Computed values

Calculations on Lu3AlO6 (No. 148) with r2SCAN + SOC yield a magnitude of the valence-band spin splitting of 0.00 meV, an α (VB spin splitting) of 0.00 eV Å, an energy separation of the spin-split conduction bands of 0.00 meV and a conduction-band spin-splitting coefficient α of 0.00 eV Å.
Calculations on Cs2Rb2PuO6 (No. 12) with r2SCAN + SOC yield a magnitude of the valence-band spin splitting of 0.00 meV, an α (VB spin splitting) of 0.00 eV Å, an energy separation of the spin-split conduction bands of 0.00 meV and a conduction-band spin-splitting coefficient α of 0.00 eV Å.